DFT results

r2SCAN meta-GGA run on SrPd₂Zn₂ (I4/mmm) finished: spin polarisation of the current, negative for the minority spin = 0.00 %, lowest plasma frequency of any direction = 3.03 eV, highest plasma frequency of any direction = 5.21 eV, resistivity times mean free path = 18.5 10⁻¹⁶ Ω m², resistivity times mean free path, along the best axis = 15.0 10⁻¹⁶ Ω m², resistivity times mean free path, along the worst axis = 35.4 10⁻¹⁶ Ω m²
r2SCAN+rVV10 run on Fr₅RbH₆ (C2/m) finished: energy above hull = 5 meV/atom, density = 5.26 g/cm³, formation energy with spin-orbit coupling = -0.235 eV/atom
r2SCAN meta-GGA run on Na₂CeInS₄ (P2/m) finished: magnetisation = 0.062 T, spin polarisation at Fermi level = 81 %
r2SCAN+rVV10 run on C₁₂H₈CuN₆O₇ (C2/c) finished: nearest neighbours (C–H) = 1.08 Å, nearest neighbours (O–N) = 1.23 Å, nearest neighbours (C–N) = 1.30 Å, nearest neighbours (C–O) = 1.35 Å, nearest neighbours (Cu–N) = 1.97 Å